Simulation summary

Li3NiCu5Ge3 (P4/nmm) / the RPA on formation and cohesion (on PBEsol's orbitals) / formation energy by the RPA: -0.22 eV per atom
MgZnO2 (P3m1, #156), +4.5% uniaxial strain along [0001] / r2SCAN / mean electron mass: 0.28 m_e